Simulation summary

## Ba3BPS7 (space group Pnma)
r²SCAN+rVV10 results
vibrational entropy (50 K): 55 J/(mol K)
vibrational entropy (100 K): 145 J/(mol K)
vibrational entropy (200 K): 284 J/(mol K)
vibrational entropy (298 K): 382 J/(mol K)
vibrational entropy (600 K): 572 J/(mol K)
vibrational entropy (1000 K): 721 J/(mol K)

## LaCu4Ga (space group Cmmm)
r²SCAN results
energy above hull: 8 meV/atom
cohesive energy: 4.00 eV/atom
states at Fermi level: 0.48 per eV per atom
unenhanced Sommerfeld coefficient: 6.78 mJ/(mol K²)
density: 7.95 g/cm³

## TaNbC2 (space group Pmmn)
PBEsol+DMFT results
electronic heat capacity coefficient γ: 2.988 mJ/(mol K²)

## Cu2Au5Al2 (space group P1)
r²SCAN results
energy above hull: 39 meV/atom
cohesive energy: 3.77 eV/atom
states at Fermi level: 0.27 per eV per atom
unenhanced Sommerfeld coefficient: 5.67 mJ/(mol K²)
density: 13.79 g/cm³
formation energy with spin-orbit coupling: -0.217 eV/atom

## YFeSn3 (space group Cmmm)
r²SCAN results
energy above hull: 169 meV/atom
cohesive energy: 3.93 eV/atom
states at Fermi level: 0.45 per eV per atom
unenhanced Sommerfeld coefficient: 5.35 mJ/(mol K²)
density: 6.90 g/cm³
formation energy with spin-orbit coupling: -0.215 eV/atom

## Rb2SnSb (space group Pbcm)
r²SCAN+rVV10 results
energy above hull: 0.0 meV/atom
cohesive energy: 2.49 eV/atom
states at Fermi level: 0.12 per eV per atom
unenhanced Sommerfeld coefficient: 1.16 mJ/(mol K²)
density: 4.45 g/cm³
formation energy with spin-orbit coupling: -0.515 eV/atom

## Ba2Sr2Ca15 (space group R-3m)
r²SCAN results
energy above hull: 75 meV/atom
cohesive energy: 1.98 eV/atom
states at Fermi level: 1.06 per eV per atom
unenhanced Sommerfeld coefficient: 47.5 mJ/(mol K²)
density: 1.84 g/cm³

## BaIrOsO6 (space group Imma)
r²SCAN results
energy above hull: 69 meV/atom
cohesive energy: 5.34 eV/atom
states at Fermi level: 0.29 per eV per atom
unenhanced Sommerfeld coefficient: 6.12 mJ/(mol K²)
density: 8.20 g/cm³
formation energy with spin-orbit coupling: -1.540 eV/atom

## Ir5Co(10-10) surface (space group P-62m), 16.1 Å thick film
PBEsol+DMFT results
remark: not the ground state
electronic heat capacity coefficient γ: 25.842 mJ/(mol K²)

## Ti3Sn (space group Pm-3m)
PBEsol+DMFT results
electronic heat capacity coefficient γ: 18.484 mJ/(mol K²)

## Mg2PtCu (space group P4/mmm)
r²SCAN results
energy above hull: 62 meV/atom
cohesive energy: 3.75 eV/atom
states at Fermi level: 0.33 per eV per atom
unenhanced Sommerfeld coefficient: 3.16 mJ/(mol K²)
density: 8.31 g/cm³
formation energy with spin-orbit coupling: -0.476 eV/atom

## Sc2AuGa3 (space group Pmm2)
r²SCAN results
energy above hull: 32 meV/atom
cohesive energy: 4.03 eV/atom
states at Fermi level: 0.51 per eV per atom
unenhanced Sommerfeld coefficient: 7.20 mJ/(mol K²)
density: 7.66 g/cm³
formation energy with spin-orbit coupling: -0.715 eV/atom